compound; space group; functional; orbital moments (spins along c, V) [μB]
CaV2O4; #20; r2SCAN+SOC; -0.031